Simulation summary

Cs2AuCuSeS (space group P1, no. 1) by vdW-DF-cx → unit cell volume (6 atoms) 213.3 Å³
β-Ga2Se3 (space group Cc) by r2SCAN → unit cell volume 505.0 Å³, number of atoms in the cell 20, volume per atom 25.25 Å³
ScCoC2 (space group Cc, no. 9) by r2SCAN → cell volume V 171.5 Å³, number of atoms in the cell 16
P4O8 (space group C2/c) by HSE06+D3 → cell volume (Z = 4) 645.1 Å³
La2NiO4 (space group P4_2/ncm, no. 138) by r2SCAN+U → unit-cell volume (28 atoms) 382.8 Å³
Cs8Fe2O7 (space group P2_1/c, no. 14) by r2SCAN+U → cell volume V 840.1 Å³, number of atoms in the cell 34, volume per atom 24.71 Å³
CdSe (space group Fm-3m, no. 225) by rSCAN → unit cell volume 183.2 Å³, number of formula units Z 4
B2 AlRh (space group Pm-3m) by PBE → unit cell volume 27.06 Å³, number of atoms in the cell 2
CsAsF6 (space group R-3, no. 148) by r2SCAN → unit cell volume (hexagonal axes, Z = 3) 407.3 Å³
θ-Al2O3 by PET-OMAD-S (machine-learned potential) → volume of the unit cell (Z = 4) 188.7 Å³
In2ICl (space group R-3m, no. 166) by r2SCAN+rVV10 → unit-cell volume (hexagonal axes) 401.8 Å³, number of formula units Z 3
Rb2PdCl3F (space group Amm2, no. 38) by r2SCAN+rVV10 → volume of the conventional unit cell 382.6 Å³, number of atoms in the cell 14, volume per atom 27.33 Å³